Calculated properties

[PBEsol+DMFT] V₂FeIr₉ in P4/mmm, no. 123, v(Ir)[0] defect (site 1 of 4), supercell of 48 atoms (remark: not the ground state): largest long-lived d-shell local moment in the paramagnetic state = 2.122 μ_B, largest unscreened (instantaneous) d-shell local moment = 2.559 μ_B
[PBEsol+DMFT] VTe₂ in P6₃mc, no. 186, 2 GPa: largest long-lived d-shell local moment in the paramagnetic state = 0.848 μ_B, largest unscreened (instantaneous) d-shell local moment = 2.088 μ_B, quasiparticle mass enhancement 1/Z = 1.801
[PBEsol+DMFT] Pt2CuAl in P4/mmm, Co substituting for Cu, 1 in 8: largest long-lived d-shell local moment in the paramagnetic state = 1.503 μ_B, largest unscreened (instantaneous) d-shell local moment = 1.806 μ_B
[PBEsol+DMFT] rock-salt CrN in Fm-3m, no. 225, Hf(Cr) defect, 25% Hf doping (remark: not the ground state): largest long-lived d-shell local moment in the paramagnetic state = 2.798 μ_B, largest unscreened (instantaneous) d-shell local moment = 3.057 μ_B
[PBEsol+DMFT] TaFe₄In in F-43m, no. 216, In(Ta)[0] defect, supercell of 24 atoms: largest long-lived d-shell local moment in the paramagnetic state = 1.405 μ_B, largest unscreened (instantaneous) d-shell local moment = 2.175 μ_B
[PBEsol+DMFT] TiSn₂SSe₅ in P3m1, no. 156: largest long-lived d-shell local moment in the paramagnetic state = 0.000 μ_B, largest unscreened (instantaneous) d-shell local moment = 1.425 μ_B
[PBEsol+DMFT] SrZrRh2 in P4/mmm: largest long-lived d-shell local moment in the paramagnetic state = 0.034 μ_B, largest unscreened (instantaneous) d-shell local moment = 1.129 μ_B, quasiparticle mass enhancement 1/Z = 1.060
[PBEsol+DMFT] Sc₂CrMnCSi₂ in Cm, no. 8, Cm configuration, 33% heteroatomic pairs: largest long-lived d-shell local moment in the paramagnetic state = 0.902 μ_B, largest unscreened (instantaneous) d-shell local moment = 2.119 μ_B, quasiparticle mass enhancement 1/Z = 1.671
[PBEsol+DMFT] VTaSiC3 in P3m1: largest long-lived d-shell local moment in the paramagnetic state = 0.172 μ_B, largest unscreened (instantaneous) d-shell local moment = 1.702 μ_B, quasiparticle mass enhancement 1/Z = 1.112
[PBEsol+DMFT] MnFe₃ in Pmma, no. 51: largest long-lived d-shell local moment in the paramagnetic state = 1.628 μ_B, largest unscreened (instantaneous) d-shell local moment = 2.465 μ_B
[PBEsol+DMFT] Pd6NiBi in P4/mmm, +1% uniaxial strain along [001]: largest long-lived d-shell local moment in the paramagnetic state = 0.800 μ_B, largest unscreened (instantaneous) d-shell local moment = 1.052 μ_B
[PBEsol+DMFT] CdSr₂RhO₅ in Immm, no. 71, -0.75% (001) biaxial strain: largest long-lived d-shell local moment in the paramagnetic state = 0.247 μ_B, largest unscreened (instantaneous) d-shell local moment = 1.351 μ_B, quasiparticle mass enhancement 1/Z = 1.284
[PBEsol+DMFT] Ti4MnSe8 in F-43m, (001) surface, 15.5 Å film: largest long-lived d-shell local moment in the paramagnetic state = 4.344 μ_B, largest unscreened (instantaneous) d-shell local moment = 4.404 μ_B
[PBEsol+DMFT] NbFeIrNi in Pmmm, -1.5% biaxial strain in the (001) plane: largest long-lived d-shell local moment in the paramagnetic state = 0.869 μ_B, largest unscreened (instantaneous) d-shell local moment = 1.938 μ_B, quasiparticle mass enhancement 1/Z = 1.942
[PBEsol+DMFT] Ta₄Fe₅Ge in P4/mmm, no. 123, at the lattice parameters of V₄Fe₅Ge: largest long-lived d-shell local moment in the paramagnetic state = 0.758 μ_B, largest unscreened (instantaneous) d-shell local moment = 1.793 μ_B, quasiparticle mass enhancement 1/Z = 1.924
[PBEsol+DMFT] V₆CN₅ in Amm2, no. 38: largest long-lived d-shell local moment in the paramagnetic state = 0.078 μ_B, largest unscreened (instantaneous) d-shell local moment = 1.696 μ_B, quasiparticle mass enhancement 1/Z = 1.224
[PBEsol+DMFT] VMnFe in P4/nmm: largest long-lived d-shell local moment in the paramagnetic state = 1.105 μ_B, largest unscreened (instantaneous) d-shell local moment = 2.031 μ_B, quasiparticle mass enhancement 1/Z = 2.421
[PBEsol+DMFT] PtCo₃Al₄ in Im-3m, no. 229: largest long-lived d-shell local moment in the paramagnetic state = 0.364 μ_B, largest unscreened (instantaneous) d-shell local moment = 1.361 μ_B, quasiparticle mass enhancement 1/Z = 1.687
[PBEsol+DMFT] Mn₂AgAl₃ in P4/mmm, no. 123, Al(Mn)[0] defect, supercell of 24 atoms: largest long-lived d-shell local moment in the paramagnetic state = 2.712 μ_B, largest unscreened (instantaneous) d-shell local moment = 3.068 μ_B
[PBEsol+DMFT] Ni₄Cu₃ in I4/mmm, no. 139, -1.5% (001) biaxial strain: largest long-lived d-shell local moment in the paramagnetic state = 0.278 μ_B, largest unscreened (instantaneous) d-shell local moment = 1.012 μ_B, quasiparticle mass enhancement 1/Z = 2.085
[PBEsol+DMFT] CaRuAsF(100) in P4/nmm, no. 129, 6.0 Å thin film: largest long-lived d-shell local moment in the paramagnetic state = 0.240 μ_B, largest unscreened (instantaneous) d-shell local moment = 1.476 μ_B, quasiparticle mass enhancement 1/Z = 1.232
[PBEsol+DMFT] Co₂Ag₂Cu in I4mm, no. 107: largest long-lived d-shell local moment in the paramagnetic state = 1.145 μ_B, largest unscreened (instantaneous) d-shell local moment = 1.704 μ_B, quasiparticle mass enhancement 1/Z = 3.328
[PBEsol+DMFT] MnGe in P2₁3, no. 198: largest long-lived d-shell local moment in the paramagnetic state = 1.273 μ_B, largest unscreened (instantaneous) d-shell local moment = 2.293 μ_B, quasiparticle mass enhancement 1/Z = 2.749
[PBEsol+DMFT] CaMnRhP₂ in I-4m2, no. 119, -1% axial strain in the [100] direction: largest long-lived d-shell local moment in the paramagnetic state = 0.401 μ_B, largest unscreened (instantaneous) d-shell local moment = 1.964 μ_B, quasiparticle mass enhancement 1/Z = 1.343
[PBEsol+DMFT] MnIr₄CuAl₂ in P4/mmm, no. 123: largest long-lived d-shell local moment in the paramagnetic state = 3.569 μ_B, largest unscreened (instantaneous) d-shell local moment = 3.741 μ_B
[PBEsol+DMFT] Mn₃Fe₂Si₃ in P6₃/mcm, no. 193, Cd(Mn) defect, 1 of 12 replaced: largest long-lived d-shell local moment in the paramagnetic state = 2.386 μ_B, largest unscreened (instantaneous) d-shell local moment = 2.882 μ_B
[PBEsol+DMFT] CrRh₂Pb in I4/mmm, no. 139, -1% (001) biaxial strain: largest long-lived d-shell local moment in the paramagnetic state = 3.654 μ_B, largest unscreened (instantaneous) d-shell local moment = 3.864 μ_B
[PBEsol+DMFT] TaTiSi in P4/nmm: largest long-lived d-shell local moment in the paramagnetic state = 0.118 μ_B, largest unscreened (instantaneous) d-shell local moment = 1.628 μ_B, quasiparticle mass enhancement 1/Z = 1.119
[PBEsol+DMFT] VSe in Pnma: largest long-lived d-shell local moment in the paramagnetic state = 0.303 μ_B, largest unscreened (instantaneous) d-shell local moment = 1.891 μ_B, quasiparticle mass enhancement 1/Z = 1.412
[PBEsol+DMFT] Sr₃RuO₆ in C2/m, no. 12: largest long-lived d-shell local moment in the paramagnetic state = 1.469 μ_B, largest unscreened (instantaneous) d-shell local moment = 2.118 μ_B, quasiparticle mass enhancement 1/Z = 2.369
[PBEsol+DMFT] Ba₃Nb₂TiO₉ in P-3m1, no. 164, 10 GPa: largest long-lived d-shell local moment in the paramagnetic state = 0.182 μ_B, largest unscreened (instantaneous) d-shell local moment = 1.457 μ_B, quasiparticle mass enhancement 1/Z = 1.220
[PBEsol+DMFT] MgVO3 in Cmcm, +1.6% biaxial strain in the (100) plane: largest long-lived d-shell local moment in the paramagnetic state = 1.016 μ_B, largest unscreened (instantaneous) d-shell local moment = 1.586 μ_B